{"formula": "Cu₃S₈Ta₂Tl₃", "sg": "C2", "xc": "r2SCAN+rVV10", "second-order elastic constant C46 [GPa]": -0.9}
{"formula": "CuMg₂Sc", "sg": "Cmcm", "xc": "DFT-r2SCAN", "G [GPa]": 28.5, "Young's modulus E [GPa]": 73.9, "Poisson's ratio": 0.29, "density ρ [g/cm3]": 3.32, "bulk modulus [GPa]": 60.0, "universal anisotropy index A^U": 2.7}
{"formula": "AlGd₃S₇V", "sg": "P6₃", "case": "600 K", "xc": "DFT-r2SCAN", "third-order force as a percentage of the second-order force for classical thermal displacements": 24, "% of heat-carrying phonon scattering from 4ph processes": 9, "coherence contribution to lattice thermal conductivity in percent": 22}
{"formula": "Ta3NiB3", "sg": "Cmcm", "xc": "DFT-r2SCAN", "plasma frequency [eV]": 3.56, "√⟨v_F²⟩ [×10⁵ m/s]": 3.37, "ρλ [×10⁻¹⁶ Ω m²]": 14.3, "lowest plasma frequency ωp [eV]": 3.08, "largest intraband plasma frequency [eV]": 4.08, "product of resistivity and electron mean free path along the most favourable axis [×10⁻¹⁶ Ω m²]": 11.5}
{"formula": "Ga₄HgP₄Se", "sg": "R3m", "xc": "DFT-r2SCAN", "clamped-ion dielectric permittivity ε(∞)": 9.78, "ionic contribution to the dielectric constant": 4.19, "refractive index (RI)": 3.13, "optical birefringence": 0.110, "R (below Eg)": 0.266, "electronic dipole polarizability [Å³ per formula unit]": 38.6}
{"formula": "Hf₄Rh₅Ti", "sg": "P4/mmm", "xc": "DFT-r2SCAN", "density of states at the Fermi energy [per eV per atom]": 0.88}
{"formula": "In_Si at the graded SiO₂/Si(111) interface", "case": "1.95×10¹⁴ cm⁻²", "xc": "DFT-r2SCAN", "remark": "an idealized interface; this method failed its lab check", "energy of segregation from the silicon interior to the interface [eV]": -0.09, "ΔV_dopant (electron energy, SiO₂ − Si) [eV]": -0.05}
{"formula": "bikitaite (LiAlSi₂O₆·H₂O)", "sg": "P1", "xc": "DFT-r2SCAN", "remark": "signs depend on the cell's orientation", "linear EO (Pockels) coefficient r52 [pm/V]": 0.21, "linear EO (Pockels) coefficient r33 [pm/V]": -0.16, "linear EO (Pockels) coefficient r42 [pm/V]": 0.14, "linear EO (Pockels) coefficient r61 [pm/V]": -0.12, "linear EO (Pockels) coefficient r62 [pm/V]": -0.12, "linear EO (Pockels) coefficient r21 [pm/V]": -0.09}